At the PBEsol level, SnMgO<sub>2</sub> (space group P2<sub>1</sub>/m) shows a volume of the conventional unit cell of 127.2 Å³, a number of formula units Z of 2 and a volume per atom of 15.90 Å³.

At the r²SCAN+D3(BJ) level, Y<sub>2</sub>OI<sub>2</sub> (space group C2/m) shows a volume of the conventional unit cell (Z = 4) of 581.3 Å³ and a volume per atom of 29.06 Å³.

At the MACE-MPA-0 (machine-learned potential) level, Al3GaBP5 (space group Cm) shows a volume of the conventional unit cell of 378.1 Å³ and a number of formula units Z of 2.

At the r2SCAN level, HfK<sub>2</sub>Cl<sub>6</sub> (space group P321) shows a volume of the conventional unit cell (27 atoms) of 910.7 Å³ and a volume per atom of 33.73 Å³.

According to PBEsol, ScN (space group P-6m2) has a volume of the conventional unit cell (Z = 1) of 22.98 Å³ and a volume per atom of 11.49 Å³.

At the r2SCAN level, In<sub>2</sub>AuPt<sub>2</sub>MgLa<sub>3</sub> (space group Amm2) shows a volume of the conventional unit cell of 437.4 Å³ and a number of formula units Z of 2.

At the r2SCAN level, Rh<sub>3</sub>Np (space group Pm-3m) shows a volume of the conventional unit cell of 64.96 Å³, a number of atoms in the cell of 4 and a volume per atom of 16.24 Å³.

According to PET-OMat-S (machine-learned potential), GaV<sub>4</sub>GeC<sub>2</sub> (space group P-6m2) has a volume of the conventional unit cell of 95.63 Å³, a number of atoms in the cell of 8 and a volume per atom of 11.95 Å³.